| crystal | symmetry | functional | result |
|---|---|---|---|
| NiRuAl2 | #225 | DFT (r2SCAN) | interband ε2 at 0.5 eV 44; interband ε2 at 0.75 eV 32; interband ε2 at 1 eV 25; interband ε2 at 1.25 eV 21; interband ε2 at 1.5 eV 19; interband ε2 at 2 eV 15 |
| Hf3Mn2In | #123 | DFT (r2SCAN) | interband ε2 at 3 eV 27; interband ε2 at 5 eV 11 |
| MgAg5Ga6 | C2/m | DFT (r2SCAN) | interband ε2 at 3 eV 6.7; interband ε2 at 5 eV 3.9 |
| HfTa4W | C2/m | DFT (r2SCAN) | interband ε2 at 0.5 eV 75; interband ε2 at 0.75 eV 41; interband ε2 at 1 eV 25; interband ε2 at 1.25 eV 25; interband ε2 at 1.5 eV 19; interband ε2 at 2 eV 13 |
| Ca2RhIr3Ga4 | P-4m2 | DFT (r2SCAN) | interband ε2 at 3 eV 11; interband ε2 at 5 eV 4.7 |
| Sr2Zn4InAl3 | P-4m2 | DFT (r2SCAN) | interband ε2 at 0.5 eV 32; interband ε2 at 0.75 eV 23; interband ε2 at 1 eV 13; interband ε2 at 1.25 eV 14; interband ε2 at 1.5 eV 17; interband ε2 at 2 eV 21 |
| Nb4RhPt3 | #123 | DFT (r2SCAN) | interband ε2 at 0.5 eV 49; interband ε2 at 0.75 eV 33; interband ε2 at 1 eV 32; interband ε2 at 1.25 eV 33; interband ε2 at 1.5 eV 38; interband ε2 at 2 eV 34 |
| ordered CaPd2Sb0.5As1.5 | #115 | DFT (r2SCAN) | interband ε2 at 3 eV 7.5; interband ε2 at 5 eV 7.5 |
| Ba2Pd3AgGe4 | #115 | DFT (r2SCAN) | interband ε2 at 3 eV 4.8; interband ε2 at 5 eV 6.2 |
| TaMoNi6 | #25 | DFT (r2SCAN) | interband ε2 at 3 eV 27; interband ε2 at 5 eV 9.6 |
| Ni9CuGa2 | #123 | DFT (r2SCAN) | interband ε2 at 0.5 eV 76; interband ε2 at 0.75 eV 85; interband ε2 at 1 eV 64; interband ε2 at 1.25 eV 38; interband ε2 at 1.5 eV 28; interband ε2 at 2 eV 20 |
| Ta8CN7 | #225 | DFT (r2SCAN) | interband ε2 at 0.5 eV 226; interband ε2 at 0.75 eV 112; interband ε2 at 1 eV 48; interband ε2 at 1.25 eV 25; interband ε2 at 1.5 eV 15; interband ε2 at 2 eV 9.0 |
| LaSn2Sb2 | #63 | r²SCAN+rVV10 | interband ε2 at 3 eV 15; interband ε2 at 5 eV 6.1 |
| ScZr3Ni2 | #26 | DFT (r2SCAN) | interband ε2 at 0.5 eV 82; interband ε2 at 0.75 eV 56; interband ε2 at 1 eV 38; interband ε2 at 1.25 eV 33; interband ε2 at 1.5 eV 26; interband ε2 at 2 eV 21 |
| La2Au3Al4Si | #115 | DFT (r2SCAN) | interband ε2 at 3 eV 13; interband ε2 at 5 eV 8.4 |
| IrZn6 | #65 | DFT (r2SCAN) | interband ε2 at 3 eV 16; interband ε2 at 5 eV 9.3 |